Calculated properties

1. AlCo$_{4}$ (space group I4/m): derived from the RPA on the volume (on r2SCAN's orbitals) density (RPA) 7.64 g/cm3